Formula, Space group, Theory, Result
Ti3PO2, P-3m1, DFT-r2SCAN, maximum ρλ over the transport axes 23.0 ×10⁻¹⁶ Ω m²
CaTi2Rh3, P4/mmm, DFT-r2SCAN, average interband ε₂ between 800 and 2500 nm 36